a model fitted to full electron-phonon transport (PBEsol, on bands fitted to HSE06's, with spin-orbit coupling) run on ZnIn2SnP4 (I-42m) finished: maximum p-type power factor (direction-averaged, from a model fitted to full matrix elements) = 27 μW/(cm K²)
r²SCAN+rVV10 with HSE06 band edges run on Ge2SiS4 (P2_1/c), Al_Si center finished: number of unpaired electrons in the +1 charge state = 0.00, number of unpaired electrons in the 0 charge state = 1, number of unpaired electrons in the -1 charge state = 0.00
HSE06 run on zincite (zinc oxide), S_O–Na_Zn complex (remark: Na_Zn–S_O(+5) can rearrange into a lower defect; the host may rearrange around Na_Zn–S_O(+5); Na_Zn–S_O(+5) may not be converged) finished: metastable (5+/4+) level relative to the valence band maximum = 1.05 eV, metastable (5+/4+) level's depth below the conduction band minimum = 1.48 eV
r²SCAN+SOC run on L12 Mn3Rh finished: magnetocrystalline anisotropy constant = 1.42 MJ/m³, MAE = 0.17 meV per magnetic atom, magnetic anisotropy field H_K = 4.5 T, magnetic hardness parameter κ = 1.67, theoretical limit of the magnetic energy product (BH)_max = 128 kJ/m³, spin contribution to the magnetization = 0.80 T
HSE06+SOC run on TaSiAs (P4/nmm), p-type carriers finished: 600 K Seebeck coefficient when doped to 1e+18 carriers per cubic centimeter = 2 μV K⁻¹, 600 K Seebeck coefficient when doped to 1e+19 carriers per cubic centimeter = 2 μV K⁻¹, 600 K Seebeck coefficient when doped to 1e+20 carriers per cubic centimeter = 3 μV K⁻¹, 600 K Seebeck coefficient when doped to 1e+21 carriers per cubic centimeter = 13 μV K⁻¹
rev-vdW-DF2 run on CrB-type YGe (110) surface, d_slab = 15.8 Å finished: density of electronic states g(E) within roughly 0.2 eV on either side of the Fermi level = 0.679 states/eV per atom
r²SCAN run on Rh2Pd3 (R-3m) finished: E_form = 0.03 eV per atom
r²SCAN+rVV10 run on C17H16ClCuN3O2 (P2_1) finished: electron effective mass for density of states calculations = 16 m₀, effective density of states at the conduction band edge at 300 K = 1.6e+21 cm⁻³, gap to the next-higher conduction band in the same spin channel = 0.00 eV, exchange splitting between the conduction band minima of the two spin channels = 1.26 eV, valence-band hole effective mass = 26 m₀, hole DOS mass m_dh = 13 m₀
r²SCAN+U run on Na2Tl2CoF6 (C2/m) finished: CBM effective mass = 0.83 m₀
r²SCAN+rVV10 run on molybdenum(110) on top of polar orthorhombic hafnia-type zirconia(210) (remark: this method failed a lab check: a work of adhesion's change between two substrates) finished: work of separation = 1.72 J/m2, W_adh (upper limit 2 × metal surface energy) = 1.72 J/m2, wetting angle = 119 degrees
r²SCAN+DMFT at 600 K with no U on the anions and a fixed double counting run on copper metaborate (CuB2O4) (I-4), double counting: fixed, bands: r2scan, kelvin: 600 finished: magnetic-ion PDOS normalized to the total DOS at the poorer DMFT gap edge (0 when the gap is absent or determined by a wide band) = 24 %
r²SCAN+rVV10 with HSE06 band edges run on TeSe5 (C2), F_Se center, 4c site (0.11, 0.62, 0.82) finished: (+/0) level relative to the valence band maximum = 0.32 eV, (+/0) level's depth below the conduction band minimum = 1.06 eV, (0/-) level relative to the valence band maximum = 0.80 eV, (0/-) level's depth below the conduction band minimum = 0.58 eV
r²SCAN run on Pd6In5Ga (Cmmm) finished: unscreened free-electron (Drude) plasma energy = 6.49 eV, minimum unscreened ħω_p over polarizations = 5.87 eV, lowest plasmon frequency = 11.92 eV, −ε′/ε″ (633 nm) = 0.56, solar absorptivity of the opaque material = 31 %, visible light transmittance of a 10 nm film = 42 %
r²SCAN run on LiZnPO4 (I-4), -0.5% uniaxial strain along [100] finished: static dielectric constant ε_0 = 5.5
r²SCAN run on YAgAu2Al2 (P-3m1) finished: 4d-projected local density of states at the Fermi level per eV per yttrium atom = 0.83, 4d-projected local density of states at the Fermi level per eV per silver atom = 0.068, 5d-projected local density of states at the Fermi level per eV per gold atom = 0.10, 3p-projected local density of states at the Fermi level per eV per aluminum atom = 0.44
r²SCAN with HSE06 band edges run on neodymium hydroxysulfate (Nd(SO4)(OH)) (P2_1/c), Vac_Nd center finished: zero-phonon line for electron capture in charge state -1 = 4.54 eV, reorganization energy for electron capture by the q = -1 defect = 4.41 eV
WC run on Ta2TiCo9 (P-3m1), +3% (0001) biaxial strain, out-of-plane dimension fixed finished: calculated electronic band gap = 0.00 eV
PBEsol run on Ga2GeS (I-42d) finished: volume = 21.9 Å³ per atom
r²SCAN+rVV10 run on C18H18BNO (P-1) finished: average net Bader charge per C atom = -0.01 e, average net Bader charge per H atom = 0.04 e, average net Bader charge per B atom = 2.02 e, average net Bader charge per O atom = -1.16 e, average net Bader charge per N atom = -1.53 e
r²SCAN+rVV10 run on C10H15N3O8 (P1) finished: stiffness coefficient c45 = 0.8 GPa, stiffness coefficient c46 = -3.8 GPa, stiffness coefficient c56 = 1.0 GPa
r²SCAN+rVV10 run on C8H14F2O5 (P-1) finished: stiffness coefficient c44 = 8.0 GPa, stiffness coefficient c55 = 8.0 GPa, stiffness coefficient c66 = 6.9 GPa, stiffness coefficient c14 = 2.2 GPa, stiffness coefficient c15 = 0.9 GPa, stiffness coefficient c16 = 3.0 GPa
r²SCAN run on Ti8In2Sb (C2/m) finished: average net Bader charge per Ti atom = 0.52 e, average net Bader charge per In atom = -1.21 e, average net Bader charge per Sb atom = -1.72 e
r²SCAN+rVV10 run on Cd3Te2Se (Cmc21) finished: magnetic moment per atom = 0.00 μB/atom
r²SCAN run on LaGaSn (P3m1) finished: 5d-projected local density of states at the Fermi level per eV per lanthanum atom = 0.053, 4f-projected local density of states at the Fermi level per eV per lanthanum atom = 0.011, 4s-projected local density of states at the Fermi level per eV per gallium atom = 0.006, 4p-projected local density of states at the Fermi level per eV per gallium atom = 0.014, 5s-projected local density of states at the Fermi level per eV per tin atom = 0.002, 5p-projected local density of states at the Fermi level per eV per tin atom = 0.024